Simulation summary

According to r²SCAN, Ga12N14O2Zn5 [Pnnm] has a unit-cell volume (Z = 2) of 767.6 Å³.

At the PET-OMat-S (machine-learned potential) level, the Sc-Pd-Ag compound ScPdAg [I4mm] shows a unit-cell volume (6 atoms) of 108.6 Å³.

At the r2SCAN+rVV10 level, diyttrium trisulfide (Y2S3) [Pnma] shows a unit-cell volume of 428.0 Å³ and a number of formula units Z of 4.

According to r²SCAN, the V-Ni-Be compound VNi6Be [P4/mmm] has a unit-cell volume of 82.40 Å³ and a number of formula units Z of 1.

At the r²SCAN level, RbCuPdSe5 [P21/m] shows a unit-cell volume (Z = 2) of 415.2 Å³.

At the r²SCAN level, Ni11Fe4S16 (nickel iron sulfide) [P-3m1] shows a unit-cell volume of 452.6 Å³ and a number of atoms in the cell of 31.

At the HSE level, LiNbO3-type FeO3Sc [R3c] shows a unit-cell volume (hexagonal axes) of 324.6 Å³ and a number of formula units Z of 6.

According to GGA-PBEsol, rock salt calcium monoselenide [Fm-3m] has a unit-cell volume of 202.9 Å³ and a number of formula units Z of 4.

At the DFT-LDA level, the Co-Ga compound CoGa2 [Fm-3m] shows a unit-cell volume of 168.7 Å³ and a number of atoms in the cell of 12.

According to TPSS, InAlPSb [P-4m2] has a unit-cell volume of 221.6 Å³, a number of formula units Z of 2 and a volume per atom of 27.70 Å³.

At the r²SCAN level, C40 chromium disilicide shows a unit-cell volume (Z = 3) of 104.2 Å³ and a volume per atom of 11.58 Å³.

At the r²SCAN level, the Li-Mg-Cu compound Li3Mg3Cu [R3m] shows a unit-cell volume (hexagonal axes, Z = 3) of 383.0 Å³.